Simulation summary

Task: estimate the r2SCAN+rVV10 with HSE06 band edges result for P63/mmc Ti2GaC(0001) on P41212 MgAs4(100) (remark: this method failed a lab check: a barrier's change between two metals on one substrate).
Answer: φ_Bn 0.807 eV and φ_Bp 0.596 eV

Task: estimate the r2SCAN with HSE06 band edges result for Fe3Ga in contact with α-Ga2O3(11-20) (remark: this method failed its lab check).
Answer: φ_Bn 1.25 eV and φ_Bp 3.37 eV

Q: What does r2SCAN with HSE06 band edges give for Sr5Ge3 on Ge(001)?
A: The φ_Bn is 0.52 eV and the φ_Bp is 0.14 eV.

Q: What does r2SCAN+rVV10 with HSE06 band edges give for CaTe(100) contacted by ZrN(100) (remark: this method failed a lab check: a barrier's change between two metals on one substrate)?
A: The φ_Bn is 0.04 eV and the φ_Bp is 1.98 eV.